PtAg3 [Pm-3m] by EAM (force field) → unit cell volume 63.72 Å³, number of atoms in the cell 4, volume per atom 15.93 Å³
orthorhombic B4ClF3Se4 [Amm2] by SevenNet-l3i5+D3(BJ) (machine-learned potential) → unit cell volume (24 atoms) 553.4 Å³